First-principles data

Crystal & Space group & Method & Result \\
\hline
C14H11NO4 & C2/c & r2SCAN+rVV10 & NN H–O separation 1.01 Å; NN H–N separation 1.02 Å; NN C–H separation 1.08 Å; NN C–O separation 1.24 Å; shortest C–C bond length 1.38 Å; NN C–N separation 1.38 Å \\
Bi4Au5Pd & I4 & r²SCAN & Bi NQCC (absolute value) 138 MHz; Bi NQR frequency ν_NQR (highest line) 23.0 MHz \\